Sn3Ge3STe5 (Cm)
functional: r2SCAN
cell volume (24 atoms): 713.0 Å³

TaNbCN (R3m)
functional: PBEsol
cell volume (hexagonal axes): 129.8 Å³
number of formula units Z: 3

SrLa2TiO6 (R32)
functional: AM05
cell volume (hexagonal axes): 514.9 Å³
number of atoms in the cell: 30

CoVAsO6 (Cc)
functional: SevenNet-l3i5 (machine-learned potential)
cell volume: 495.5 Å³
number of atoms in the cell: 36
volume per atom: 13.77 Å³

ScCo2Zr (Fm-3m)
functional: r2SCAN
cell volume (16 atoms): 255.7 Å³

RbCdZrF7 (Cmcm)
functional: r2SCAN
cell volume: 645.2 Å³
number of formula units Z: 4

RuPt5 (Amm2)
functional: PBEsol
cell volume (12 atoms): 177.9 Å³
volume per atom: 14.83 Å³

vacancy-ordered double perovskite Cs2SnBr6 (Fm-3m)
functional: r2SCAN
cell volume: 1326 Å³
number of atoms in the cell: 36

In2Al2V2O9 (Pbam)
functional: PBE+U
cell volume (30 atoms): 364.2 Å³

AgCuVO4 (Pnma)
functional: PBE+U
cell volume: 352.2 Å³
number of formula units Z: 4

TiVGe (P4/nmm)
functional: r2SCAN
cell volume: 89.71 Å³
number of atoms in the cell: 6
volume per atom: 14.95 Å³

SnGeSi (P-3m1)
functional: r2SCAN+SOC
cell volume (Z = 2): 153.7 Å³
volume per atom: 25.62 Å³